Computed values

MACE-MPA-0 (machine-learned potential) gives ZnMgNa2Cs2O4 (#5) a volume of the unit cell of 349.3 Å³ and a number of atoms in the cell of 20.

r²SCAN+rVV10 gives In4Se3S3 (I-4m2) a volume of the unit cell of 2074 Å³ and a number of atoms in the cell of 80.

r2SCAN meta-GGA gives Al2Ni2Ge (#164) a volume of the unit cell of 67.57 Å³, a number of formula units Z of 1 and a volume per atom of 13.51 Å³.

HSE06 hybrid DFT gives cubic rubidium sulfide a volume of the unit cell (12 atoms) of 471.4 Å³.

r²SCANh predicts that Na2Cd4S5 (I-4) has a volume of the unit cell (22 atoms) of 546.3 Å³ and a volume per atom of 24.83 Å³.

HSE06 hybrid DFT gives Ni2Pt2Co3Mn (#115) a volume of the unit cell of 103.8 Å³ and a number of formula units Z of 1.

r2SCAN meta-GGA gives Zr3Hf2N6 (#164) a volume of the unit cell (11 atoms) of 133.4 Å³.

r2SCAN meta-GGA predicts that LaMg2Si2 (#123) has a volume of the unit cell (Z = 1) of 108.6 Å³.